First-principles data

* C15H16N4O2 in Cc: r²SCAN+rVV10 splitting of the top two valence bands 0.00 eV
* MgS in P42/mnm: DFT-r2SCAN splitting of the top two valence bands 0.03 eV
* Na2Si2Se5 in Cmcm: r²SCAN+rVV10 splitting of the top two valence bands 0.00 eV
* KTlMo2O8 in P-3m1: DFT-r2SCAN splitting of the top two valence bands 0.00 eV
* CaZrWO6 in P-31c: DFT-r2SCAN splitting of the top two valence bands 0.00 eV
* Mg2BeBr6 in C2/c: r²SCAN+rVV10 splitting of the top two valence bands 0.00 eV
* SrZnOSe in P212121: DFT-r2SCAN splitting of the top two valence bands 0.01 eV
* InSnTe3 in P-31m: r²SCAN+rVV10 splitting of the top two valence bands 0.17 eV
* RbPaOS2 in P2_1/m: r²SCAN+rVV10 splitting of the top two valence bands 0.04 eV
* ThH2Br2 in R-3m: r²SCAN+rVV10 splitting of the top two valence bands 0.47 eV
* CsNbBr3Cl3 in R3m: r²SCAN+rVV10 splitting of the top two valence bands 0.08 eV
* Fr3GeS3 in C2/m: r²SCAN+rVV10 splitting of the top two valence bands 0.40 eV